DFT results

Formula & Symmetry & Case & Functional & Remark & Heat of formation [eV/atom] & experiment \\
\hline
AgIn2SnBi & P3m1 & - & r2SCAN meta-GGA & - & 0.1 & - \\
Co1 Cu6 Ir1 Ni1 Pt1 & Pm & 1 + 1 superlattice & HSE06 hybrid DFT & doubtful: it includes the strain energy of another functional's geometry & 0.0 & - \\
brannerite-type magnesium metavanadate & C2/m & - & DFT-LDA & - & -2.7 & formation enthalpy -2208.3 kJ/mol (298 K) \\
copper peroxide & Cmcm & - & SevenNet-0 (machine-learned potential) & doubtful: it includes the strain energy of another functional's geometry & -0.1 & - \\
Bi2 Ge2 O7 & Fd-3m & - & TM & - & -1.6 & - \\
Al1 Ga2 N1 Sb2 & P3m1 & - & HSE06 hybrid DFT & - & 0.2 & - \\
LaIr2 & Fd-3m & - & SCAN & - & -0.8 & - \\
Cu1 Ta1 & Pmmn & - & r2SCAN meta-GGA & - & 0.1 & - \\